r²SCAN+rVV10 run on rock-salt KBr (space group Fm-3m) finished: ratio of bulk modulus to shear modulus = 1.92, longitudinal sound velocity = 3.26 km s⁻¹, v_t = 1.81 km s⁻¹, average sound velocity = 2.01 km s⁻¹, θ_D = 183 K, minimum lattice thermal conductivity = 0.36 W m⁻¹ K⁻¹; vs measured: longitudinal speed of sound 3.051 km/s (rock salt, single crystal, 300 K, Hill average of single-crystal constants, ultrasonic pulse), transverse speed of sound 1.685 km/s (NaCl structure, polycrystal, derived from elastic constants and density, VRH average), Debye temperature 177 K (rock salt)
r²SCAN+rVV10 run on Ba2GaBiSb (space group Pmmn) (remark: metallic, and in good metals electrons carry most of the heat) finished: ratio of bulk modulus to shear modulus = 2.12, longitudinal sound velocity = 2.86 km s⁻¹, v_t = 1.54 km s⁻¹, average sound velocity = 1.72 km s⁻¹, θ_D = 152 K, minimum lattice thermal conductivity = 0.29 W m⁻¹ K⁻¹
r2SCAN run on LaFeGeSi (space group P21/m) (remark: metallic, and in good metals electrons carry most of the heat) finished: ratio of bulk modulus to shear modulus = 1.57, longitudinal sound velocity = 5.04 km s⁻¹, v_t = 2.96 km s⁻¹, average sound velocity = 3.28 km s⁻¹, θ_D = 365 K, minimum lattice thermal conductivity = 0.85 W m⁻¹ K⁻¹
r2SCAN run on H8 Mn1 N4 Na2 (space group P21/c) finished: ratio of bulk modulus to shear modulus = 1.69, longitudinal sound velocity = 4.30 km s⁻¹, v_t = 2.47 km s⁻¹, average sound velocity = 2.74 km s⁻¹, θ_D = 388 K, minimum lattice thermal conductivity = 1.2 W m⁻¹ K⁻¹
r2SCAN run on Mo5 Pd1 Rh4 (space group P4/mmm) (remark: metallic, and in good metals electrons carry most of the heat) finished: ratio of bulk modulus to shear modulus = 1.91, longitudinal sound velocity = 6.46 km s⁻¹, v_t = 3.59 km s⁻¹, average sound velocity = 3.99 km s⁻¹, θ_D = 487 K, minimum lattice thermal conductivity = 1.3 W m⁻¹ K⁻¹
r²SCAN+rVV10 run on Au1 Cs1 Te1 (space group Pmma) finished: ratio of bulk modulus to shear modulus = 2.29, longitudinal sound velocity = 2.02 km s⁻¹, v_t = 1.06 km s⁻¹, average sound velocity = 1.19 km s⁻¹, θ_D = 104 K, minimum lattice thermal conductivity = 0.20 W m⁻¹ K⁻¹
r²SCAN+rVV10 run on La6 Mn1 Sb2 (space group P-62m) (remark: metallic, and in good metals electrons carry most of the heat) finished: ratio of bulk modulus to shear modulus = 1.86, longitudinal sound velocity = 3.37 km s⁻¹, v_t = 1.89 km s⁻¹, average sound velocity = 2.10 km s⁻¹, θ_D = 196 K, minimum lattice thermal conductivity = 0.39 W m⁻¹ K⁻¹
r2SCAN run on Al1 Bi2 O6 Sc1 (space group P21/c) finished: ratio of bulk modulus to shear modulus = 2.32, longitudinal sound velocity = 5.92 km s⁻¹, v_t = 3.10 km s⁻¹, average sound velocity = 3.46 km s⁻¹, θ_D = 451 K, minimum lattice thermal conductivity = 1.3 W m⁻¹ K⁻¹
r2SCAN run on TaCo4Ga3 (space group I4/mmm) (remark: metallic, and in good metals electrons carry most of the heat) finished: ratio of bulk modulus to shear modulus = 2.03, longitudinal sound velocity = 5.58 km s⁻¹, v_t = 3.04 km s⁻¹, average sound velocity = 3.39 km s⁻¹, θ_D = 438 K, minimum lattice thermal conductivity = 1.2 W m⁻¹ K⁻¹
r2SCAN run on MgRhPdSb (space group F-43m) (remark: metallic, and in good metals electrons carry most of the heat) finished: ratio of bulk modulus to shear modulus = 4.04, longitudinal sound velocity = 4.43 km s⁻¹, v_t = 1.91 km s⁻¹, average sound velocity = 2.16 km s⁻¹, θ_D = 253 K, minimum lattice thermal conductivity = 0.71 W m⁻¹ K⁻¹
r2SCAN run on Bi2 Pt4 Sb2 Ti3 (space group I-42m) finished: ratio of bulk modulus to shear modulus = 2.77, longitudinal sound velocity = 4.12 km s⁻¹, v_t = 2.04 km s⁻¹, average sound velocity = 2.29 km s⁻¹, θ_D = 243 K, minimum lattice thermal conductivity = 0.58 W m⁻¹ K⁻¹
r2SCAN run on Mo1 Sb2 V5 (space group P-4m2) (remark: metallic, and in good metals electrons carry most of the heat) finished: ratio of bulk modulus to shear modulus = 1.99, longitudinal sound velocity = 6.32 km s⁻¹, v_t = 3.47 km s⁻¹, average sound velocity = 3.87 km s⁻¹, θ_D = 467 K, minimum lattice thermal conductivity = 1.2 W m⁻¹ K⁻¹
r²SCAN+rVV10 run on Ag1 Ba1 S1 Te2 Y1 (space group Cmcm) finished: ratio of bulk modulus to shear modulus = 1.69, longitudinal sound velocity = 3.79 km s⁻¹, v_t = 2.18 km s⁻¹, average sound velocity = 2.42 km s⁻¹, θ_D = 235 K, minimum lattice thermal conductivity = 0.48 W m⁻¹ K⁻¹
r2SCAN run on Ga1 Ge2 La4 (space group I-42d) (remark: metallic, and in good metals electrons carry most of the heat) finished: ratio of bulk modulus to shear modulus = 2.54, longitudinal sound velocity = 3.50 km s⁻¹, v_t = 1.78 km s⁻¹, average sound velocity = 1.99 km s⁻¹, θ_D = 192 K, minimum lattice thermal conductivity = 0.41 W m⁻¹ K⁻¹
r2SCAN run on Hf5 Si4 V1 (space group P4/m) (remark: metallic, and in good metals electrons carry most of the heat) finished: ratio of bulk modulus to shear modulus = 1.37, longitudinal sound velocity = 5.42 km s⁻¹, v_t = 3.29 km s⁻¹, average sound velocity = 3.64 km s⁻¹, θ_D = 419 K, minimum lattice thermal conductivity = 1.0 W m⁻¹ K⁻¹
r²SCAN+rVV10 run on As1 Au1 Ba2 (space group R3m) finished: ratio of bulk modulus to shear modulus = 2.06, longitudinal sound velocity = 2.74 km s⁻¹, v_t = 1.49 km s⁻¹, average sound velocity = 1.66 km s⁻¹, θ_D = 148 K, minimum lattice thermal conductivity = 0.29 W m⁻¹ K⁻¹
r2SCAN run on Co1 Ga4 Ni1 Sc2 (space group Amm2) (remark: metallic, and in good metals electrons carry most of the heat) finished: ratio of bulk modulus to shear modulus = 2.02, longitudinal sound velocity = 5.48 km s⁻¹, v_t = 2.99 km s⁻¹, average sound velocity = 3.33 km s⁻¹, θ_D = 400 K, minimum lattice thermal conductivity = 1.0 W m⁻¹ K⁻¹
r2SCAN run on Al11 Ca1 Ru1 (space group C2/m) (remark: metallic, and in good metals electrons carry most of the heat) finished: ratio of bulk modulus to shear modulus = 1.89, longitudinal sound velocity = 6.96 km s⁻¹, v_t = 3.88 km s⁻¹, average sound velocity = 4.32 km s⁻¹, θ_D = 502 K, minimum lattice thermal conductivity = 1.2 W m⁻¹ K⁻¹
r²SCAN+U run on Mn2 Nb1 O7 P1 (space group Cm) finished: ratio of bulk modulus to shear modulus = 2.78, longitudinal sound velocity = 6.42 km s⁻¹, v_t = 3.17 km s⁻¹, average sound velocity = 3.56 km s⁻¹, θ_D = 453 K, minimum lattice thermal conductivity = 1.3 W m⁻¹ K⁻¹
r²SCAN+rVV10 run on BaDy2S4 (space group Pnma) finished: ratio of bulk modulus to shear modulus = 1.86, longitudinal sound velocity = 4.56 km s⁻¹, v_t = 2.55 km s⁻¹, average sound velocity = 2.84 km s⁻¹, θ_D = 288 K, minimum lattice thermal conductivity = 0.62 W m⁻¹ K⁻¹
r2SCAN run on Mg4 Rh5 Y1 (space group P4/mmm) (remark: metallic, and in good metals electrons carry most of the heat) finished: ratio of bulk modulus to shear modulus = 2.10, longitudinal sound velocity = 5.23 km s⁻¹, v_t = 2.82 km s⁻¹, average sound velocity = 3.15 km s⁻¹, θ_D = 374 K, minimum lattice thermal conductivity = 0.96 W m⁻¹ K⁻¹
r2SCAN run on Ga1 Mg1 Sc1 Sn1 (space group Pmmm) (remark: metallic, and in good metals electrons carry most of the heat) finished: ratio of bulk modulus to shear modulus = 1.89, longitudinal sound velocity = 4.65 km s⁻¹, v_t = 2.59 km s⁻¹, average sound velocity = 2.88 km s⁻¹, θ_D = 315 K, minimum lattice thermal conductivity = 0.74 W m⁻¹ K⁻¹
r2SCAN run on Ca4 Cu3 Pd1 (space group Pmm2) (remark: metallic, and in good metals electrons carry most of the heat) finished: ratio of bulk modulus to shear modulus = 1.99, longitudinal sound velocity = 4.22 km s⁻¹, v_t = 2.32 km s⁻¹, average sound velocity = 2.58 km s⁻¹, θ_D = 268 K, minimum lattice thermal conductivity = 0.60 W m⁻¹ K⁻¹
r2SCAN run on Ba2ScPt7As3 (space group I-4m2) (remark: metallic, and in good metals electrons carry most of the heat) finished: ratio of bulk modulus to shear modulus = 3.09, longitudinal sound velocity = 3.78 km s⁻¹, v_t = 1.80 km s⁻¹, average sound velocity = 2.02 km s⁻¹, θ_D = 222 K, minimum lattice thermal conductivity = 0.56 W m⁻¹ K⁻¹
r2SCAN run on Nb6 Ta1 Zr1 (space group Amm2) (remark: metallic, and in good metals electrons carry most of the heat) finished: ratio of bulk modulus to shear modulus = 5.86, longitudinal sound velocity = 4.62 km s⁻¹, v_t = 1.72 km s⁻¹, average sound velocity = 1.96 km s⁻¹, θ_D = 220 K, minimum lattice thermal conductivity = 0.64 W m⁻¹ K⁻¹
r2SCAN run on CaB2O4 (calcium metaborate) (space group Pbcn) finished: ratio of bulk modulus to shear modulus = 2.05, longitudinal sound velocity = 7.16 km s⁻¹, v_t = 3.89 km s⁻¹, average sound velocity = 4.34 km s⁻¹, θ_D = 581 K, minimum lattice thermal conductivity = 1.7 W m⁻¹ K⁻¹
r2SCAN run on Au1 Ga2 Sr1 Zn1 (space group I-4m2) (remark: metallic, and in good metals electrons carry most of the heat) finished: ratio of bulk modulus to shear modulus = 2.66, longitudinal sound velocity = 3.60 km s⁻¹, v_t = 1.80 km s⁻¹, average sound velocity = 2.02 km s⁻¹, θ_D = 219 K, minimum lattice thermal conductivity = 0.53 W m⁻¹ K⁻¹
r2SCAN run on Al1 Nb1 Ta2 (space group P4/mmm) (remark: metallic, and in good metals electrons carry most of the heat) finished: ratio of bulk modulus to shear modulus = 2.38, longitudinal sound velocity = 4.95 km s⁻¹, v_t = 2.57 km s⁻¹, average sound velocity = 2.87 km s⁻¹, θ_D = 330 K, minimum lattice thermal conductivity = 0.84 W m⁻¹ K⁻¹
r2SCAN run on Ho2Au (space group Pnma) (remark: metallic, and in good metals electrons carry most of the heat) finished: ratio of bulk modulus to shear modulus = 2.75, longitudinal sound velocity = 3.02 km s⁻¹, v_t = 1.50 km s⁻¹, average sound velocity = 1.68 km s⁻¹, θ_D = 170 K, minimum lattice thermal conductivity = 0.39 W m⁻¹ K⁻¹
r2SCAN run on Co1 Ge1 Mn1 Ti1 (space group F-43m) finished: ratio of bulk modulus to shear modulus = 1.66, longitudinal sound velocity = 7.02 km s⁻¹, v_t = 4.06 km s⁻¹, average sound velocity = 4.50 km s⁻¹, θ_D = 586 K, minimum lattice thermal conductivity = 1.6 W m⁻¹ K⁻¹
r²SCAN+rVV10 run on Cd(C2H6OS)2(SCN)2 (space group P-1) finished: ratio of bulk modulus to shear modulus = 2.25, longitudinal sound velocity = 3.50 km s⁻¹, v_t = 1.85 km s⁻¹, average sound velocity = 2.07 km s⁻¹, θ_D = 270 K, minimum lattice thermal conductivity = 0.77 W m⁻¹ K⁻¹
r2SCAN run on Al1 Mg1 O5 P1 (space group P21/c) finished: ratio of bulk modulus to shear modulus = 1.93, longitudinal sound velocity = 7.50 km s⁻¹, v_t = 4.15 km s⁻¹, average sound velocity = 4.62 km s⁻¹, θ_D = 594 K, minimum lattice thermal conductivity = 1.6 W m⁻¹ K⁻¹